## HK2S4SbZn (P-1), Cl_S, site 2i at 0.01 0.8 0.29
r2SCAN with HSE06 band edges results
unpaired electrons (charge +1): 0.00
unpaired electrons (charge 0): 1
unpaired electrons (charge -1): 0.00